Simulation summary

crystal  symmetry  system  functional  result
AcAlCl6  C2  -  PET-MAD, harmonic, on a structure that the potential relaxed and DFT didn't  edge ratio ν_high/ν_low of the lowest-lying vibrational band gap predicted by an ML potential (1 for a gapless spectrum) 1.38; ZPE (MLIP) 31.7 meV atom⁻¹; MLIP vibrational entropy S_vib at 298 K 307.2 J/(mol K)
silver bismuth tin telluride (AgBiSn3Te5)  Cm, monoclinic  temperature: 600  PET-OMAD, anharmonic (SCPH), on a structure that the potential relaxed and DFT didn't  MLIP-based SCPH lattice vibrational free energy at 600 K -271.7 meV atom⁻¹; SCPH vibrational entropy S_vib at 600 K (MLIP) 685 J/(mol K)